DD-r²SCANH with spin-orbit coupling gives Ba2Cu2HfS5 (C2/m) an excess of the least direct gap over the band gap by DD-r2SCANH of 0.29 eV.